VMo2 in I4/mmm by DFT-HSE06 → electronic DOS in a window of about ±0.2 eV centered on the Fermi energy 0.386 states/eV per atom, average electron speed at the Fermi level 8.089 10⁵ m/s
ScPdGaAl$_4$ in P4/mmm by HSEsol+SOC → electronic DOS in a window of about ±0.2 eV centered on the Fermi energy 0.260 states/eV per atom
TiO$_3$ in P6$_3$22, lattice fixed to that of IrO$_3$ by DFT-PBEsol → electronic DOS in a window of about ±0.2 eV centered on the Fermi energy 0.320 states/eV per atom, spin polarization near the Fermi level -99.94 %, maximum spin magnetic moment on a single atom 0.658 Bohr magnetons
Ta$_2$InC in P6$_3$/mmc by HLE17 → electronic DOS in a window of about ±0.2 eV centered on the Fermi energy 0.431 states/eV per atom
quaternary Heusler MnFeCoGa in F-43m, biaxial ε$_∥$ = -0.75%, (001) plane by DFT-PBEsol → electronic DOS in a window of about ±0.2 eV centered on the Fermi energy 1.005 states/eV per atom, average electron speed at the Fermi level 1.051 10⁵ m/s, spin polarization near the Fermi level 90.53 %, maximum spin magnetic moment on a single atom 2.418 Bohr magnetons, strain energy 0.364 meV per atom, direction-averaged in-plane stress σ$_{ip}$ (positive for tension) -0.763 GPa
Ir$_3$In$_2$Al in P4/mmm, under biaxial strain of +3.6% in the (001) plane, other dimensions fixed by TM → electronic DOS in a window of about ±0.2 eV centered on the Fermi energy 0.345 states/eV per atom, strain energy 53.27 meV per atom, direction-averaged in-plane stress σ$_{ip}$ (positive for tension) 14.13 GPa
NbGa(1 0 1) slab in I4$_1$/amd, film 10.7 angstroms in thickness by DFT-PBEsol → electronic DOS in a window of about ±0.2 eV centered on the Fermi energy 0.568 states/eV per atom
K₂IrCl₂Br₄ (001) in C2/m, No. 12, 17.5 Å film by DFT-r2SCAN → electronic DOS in a window of about ±0.2 eV centered on the Fermi energy 0.437 states/eV per atom, spin polarization near the Fermi level -89.14 %, maximum spin magnetic moment on a single atom 0.598 Bohr magnetons
MnFe$_2$ in Cmcm, biaxial ε$_∥$ = -2.4%, (100) plane by DFT-PBEsol → electronic DOS in a window of about ±0.2 eV centered on the Fermi energy 1.074 states/eV per atom, strain energy 23.79 meV per atom, direction-averaged in-plane stress σ$_{ip}$ (positive for tension) -16.71 GPa
MnAu$_4$CuGa$_2$ in P4/mmm, lattice fixed to that of MnRh$_4$CuGa$_2$ by SCAN → electronic DOS in a window of about ±0.2 eV centered on the Fermi energy 0.293 states/eV per atom, spin polarization near the Fermi level -18.75 %, maximum spin magnetic moment on a single atom 3.758 Bohr magnetons
SrNiCu$_2$ in R3m by DFT-r2SCAN → electronic DOS in a window of about ±0.2 eV centered on the Fermi energy 0.454 states/eV per atom, average electron speed at the Fermi level 5.495 10⁵ m/s
Mo6RuCu in Pm-3 by DFT-r2SCAN → electronic DOS in a window of about ±0.2 eV centered on the Fermi energy 1.054 states/eV per atom
Hf$_2$RuAl$_3$ in R-3m by DFT-HSE06 → electronic DOS in a window of about ±0.2 eV centered on the Fermi energy 0.550 states/eV per atom, Voigt–Reuss–Hill shear modulus 96.90 GPa, isotropic Young's modulus in the Voigt–Reuss–Hill (VRH) scheme 240.6 GPa, c$_{11}$ 265.0 GPa, c$_{12}$ 98.88 GPa, c$_{13}$ 91.02 GPa
P$_4$Te$_3$ in R-3m by DFT-r2SCAN (remark: doubtful: it relaxed to a cell whose proportions differ from the given one's by over 8%) → electronic DOS in a window of about ±0.2 eV centered on the Fermi energy 0.130 states/eV per atom, Voigt–Reuss–Hill shear modulus 16.36 GPa, isotropic Young's modulus in the Voigt–Reuss–Hill (VRH) scheme 40.66 GPa, c$_{11}$ 106.1 GPa, c$_{12}$ 42.70 GPa, c$_{13}$ 25.30 GPa
dihafnium sulfide in P6$_3$/mmc, uniaxially strained by -1.2% along [11-20] by DFT-PBEsol (remark: doubtful) → electronic DOS in a window of about ±0.2 eV centered on the Fermi energy 0.476 states/eV per atom
TiIr in Cmmm, biaxial ε$_∥$ = +0.75%, (001) plane by MS2 → electronic DOS in a window of about ±0.2 eV centered on the Fermi energy 0.648 states/eV per atom, average electron speed at the Fermi level 3.580 10⁵ m/s
TaAg$_5$ in C2/m by DFT-PBEsol → electronic DOS in a window of about ±0.2 eV centered on the Fermi energy 0.401 states/eV per atom, Voigt–Reuss–Hill shear modulus 46.00 GPa, isotropic Young's modulus in the Voigt–Reuss–Hill (VRH) scheme 124.5 GPa, Poisson's ratio (Hill) 0.353, longitudinal acoustic velocity (polycrystalline average) 4.114 km s⁻¹, transverse elastic wave velocity in the polycrystal 1.962 km s⁻¹
TiVS$_2$Te$_2$ in P-6m2, lattice fixed to that of TiMoS$_2$Te$_2$ by r²SCAN+rVV10 → electronic DOS in a window of about ±0.2 eV centered on the Fermi energy 0.558 states/eV per atom, spin polarization near the Fermi level 12.43 %, maximum spin magnetic moment on a single atom 1.291 Bohr magnetons
In$_3$Al$_2$NAs$_4$ in Imm2, lattice fixed to that of In$_3$Al$_2$NP$_4$ by r²SCAN+rVV10 → electronic DOS in a window of about ±0.2 eV centered on the Fermi energy 0.014 states/eV per atom
Ta3W4Nb in Pmm2 by DFT-HSE06 → electronic DOS in a window of about ±0.2 eV centered on the Fermi energy 0.709 states/eV per atom
Y2ZrAg3 in P-3m1, on the lattice of Y2ZrRh3 by N12 → electronic DOS in a window of about ±0.2 eV centered on the Fermi energy 1.065 states/eV per atom
BaCdPt$_2$In in F222 by AM05 → electronic DOS in a window of about ±0.2 eV centered on the Fermi energy 0.464 states/eV per atom
NpPt in Cmcm by DFT (LDA) → electronic DOS in a window of about ±0.2 eV centered on the Fermi energy 3.908 states/eV per atom, average electron speed at the Fermi level 1.005 10⁵ m/s, spin polarization near the Fermi level 83.68 %, maximum spin magnetic moment on a single atom 3.376 Bohr magnetons
LaOsSi$_3$ in I4mm, lattice fixed to that of LaFeSi$_3$ by WC → electronic DOS in a window of about ±0.2 eV centered on the Fermi energy 0.355 states/eV per atom